Simulation summary

Formula & Space group & Functional & c$_{v}$ at 298 K [J/g·K] \\
\hline
Mn2SnSe4 & Pnma & r2SCAN+rVV10 & 0.307 \\